Calculated properties

[WC] InPt2Fe in P4/mmm, no. 123 (remark: not the ground state): magnetic moment = 3.42 μB per formula unit